Q: What does r²SCAN+SOC give for Mn₄Ni₃Pd₂Pt [P4mm, #99]?
A: The density of states within about 0.2 eV of the Fermi energy is 0.520 states/eV per atom, the largest local spin magnetic moment μ_spin is 3.939 Bohr magnetons and the highest atom-resolved orbital moment m_L in absolute value is 0.063 Bohr magnetons.

Task: estimate the hybrid DFT (HSE06) result for PdSe₂Zr₆ [P6̄2m, #189].
Answer: density of states within about 0.2 eV of the Fermi energy 0.388 states/eV per atom, Voigt–Reuss–Hill shear modulus 66.31 GPa, VRH-averaged elastic modulus E 170.1 GPa, second-order elastic constant C11 217.8 GPa, second-order elastic constant C12 85.70 GPa and second-order elastic constant C13 92.54 GPa